{"compound": "AgZnSbSe2", "space_group": "P21/m", "method": "DFT-PBEsol", "average Zn-site bond length (5 nearest neighbors) [Å]": 2.833}